Computed values

When NbMo4PtAl2 (Pm) is calculated with PET-OMAD-S (machine-learned potential), the bulk modulus B is 211 GPa.
We ran r2SCAN+rVV10 on Y8Au3Te4Se (R-3m) and found that its total DOS at the Fermi energy calculated with SOC is 0.64 per eV per atom.